DFT results

## SiOS (P212121)
HSE06 hybrid DFT results
scattering efficiency of the strongest Raman line above 50 cm⁻¹ in HSE06: 101.3 10⁻⁹ per cm and steradian
scattering efficiency of all the Raman lines above 50 cm⁻¹, longitudinal ones aside, in HSE06: 403.7 10⁻⁹ per cm and steradian
share of the strongest Raman line in the spectrum's area, in HSE06: 25 %
highest vibration at Γ, without the longitudinal shift, in HSE06: 1107 cm⁻¹